Simulation summary

## Pb2CaTe3 in Immm, (010) facet, 16.0-Å-thick slab
HSE06 results
surface electron affinity: 3.2 eV

## ScCuSnS3 in Ama2
PBEsol results
energy of formation: -1.1 eV per atom

## TaCr2 in Fd-3m
r2SCAN+rVV10 results
energy of formation: 0.0 eV per atom
measured: formation enthalpy = -27 kJ/mol (cubic, 298 K)

## Al4Pt2Rh in R-3m
HSE06 results
density of states within about 0.2 eV of the Fermi level: 0.113 states/eV per atom